Calculated properties

r2SCAN with HSE06 band edges gives Pb vacancy in Li8PbO6 (space group R-3) (in the growth that favours it most) (remark: further charges may be stable) an E_f(q = +2, E_F = E_VBM) of 3.68 eV, an E_f(q = +1, E_F = E_VBM) of 4.48 eV, an E_f(q = 0, E_F = E_VBM) of 5.77 eV, an E_f(q = -3, E_F = E_VBM) of 10.60 eV and an E_f(q = -4, E_F = E_VBM) of 13.68 eV. r²SCAN gives La5InAl2 (space group I4/mcm) an enthalpy of formation of -0.40 eV/atom. r2SCAN+rVV10 predicts that the NdRhO3(001)/orthorhombic BaTiO3(010) interface has an interfacial work of separation of 3.09 J m-2 and a shortest interatomic distance across the interface of 2.03 Å. PET-OMat-S (machine-learned potential) predicts that BaAuP (space group I41md) has a K_0 of 61 GPa. HSE12s gives Mo3B4 (space group Immm) a lowest ω_opt(Γ) (< 0 if imaginary) of 52.47 cm^-1. r²SCAN gives Y2Pd4GaSn3 (space group P-4m2) a worst-axis resistivity scaling figure of merit ρ_0 × λ of 22.5 ×10⁻¹⁶ Ω m². DFT-LDA gives Co3Ir2Si5 (space group C2/m) a density of states within about 0.2 eV of the Fermi energy of 0.508 states/eV per atom. GGA-PBEsol predicts that ZrTaMn2 (space group Cmmm) (remark: doubtful: it relaxed to a cell whose proportions differ from the given one's by over 8%) has a density of states within about 0.4 eV of the Fermi energy of 0.865 states/eV per atom, a spin polarization near the Fermi level of -16.97 %, a highest Gamma-point phonon wavenumber of the calculated cell of 267.7 cm^-1 and a max. atomic spin moment m_s of 0.280 Bohr magnetons. r2SCAN+rVV10 gives HfNbTe4 (space group P-3m1) a n(Hf 5d) per atom summed over filled states of 2.9, a n(Nb 4d) per atom summed over filled states of 4.3, an E_F-referenced center of mass of the occupied Nb 4d partial DOS of -2.67 eV, a n(Te 5s) per atom summed over filled states of 1.8, an E_F-referenced center of mass of the occupied Te 5s partial DOS of -11.40 eV and a n(Te 5p) per atom summed over filled states of 4.3. r2SCAN+rVV10 gives Tl2TcI2Cl4 (space group C2/m) a magnitude of the spin contribution to the technetium magnetic moment in the presence of SOC of 2.02 Bohr magnetons. GGA-PBEsol predicts that Ag3VTe4 (space group P-43m) (remark: without LO-TO splitting) has a maximum zone-center phonon frequency (no LO-TO splitting) of 256 cm^-1. r²SCAN predicts that MnFeAlS4 (space group P4122) has a net magnetization of 0.00 μB per atom. r²SCAN gives copper germanium sulfide (space group Imm2) (-0.75% uniaxial strain parallel to [010]) a lowest ω_opt(Γ) (< 0 if imaginary) of 68.43 cm^-1. r2SCAN+rVV10 predicts that BaY2Te4 (space group Pnma) has a shear modulus G of 22.6 GPa, a modulus of elasticity of 57.9 GPa, a negative ratio of transverse to axial strain of 0.28, a density of 5.54 g/cc, a bulk modulus of 44.0 GPa and a universal elastic anisotropy index of 0.11. r2SCAN+rVV10 with HSE06 band edges predicts that Te vacancy in MgCd4Te5 (space group I-4m2) (site 2c at 0 0.5 0.25, in the growth that favours it most) (remark: further charges may be stable) has an E_f(q = +2, E_F = E_VBM) of 0.07 eV, an E_f(q = +1, E_F = E_VBM) of 1.40 eV, an E_f(q = 0, E_F = E_VBM) of 1.84 eV, an E_f(q = -1, E_F = E_VBM) of 3.50 eV and an E_f(q = -2, E_F = E_VBM) of 5.06 eV. r2SCAN+rVV10 predicts that RbGeClF2 (space group P21/m) has a hole eff. mass (a direction) of 0.40 m_0 and a hole effective mass along b of 4.7 m_0.